According to DFT (PBEsol), La2PdSn in P4/mmm has a unit-cell volume (4 atoms) of 103.7 Å³.

At the BEEF-vdW level, CaTeSe2 in P4mm, no. 99 shows a unit cell volume (4 atoms) of 114.6 Å³.

At the DFT (r2SCAN) level, Cu2AlBTe4 in I-4 shows a unit-cell volume of 391.4 Å³ and a number of formula units Z of 2.

According to vdW-DF-C09, HgSbP in R3m, no. 160 has a volume of the conventional unit cell (hexagonal axes) of 215.4 Å³ and a number of formula units Z of 3.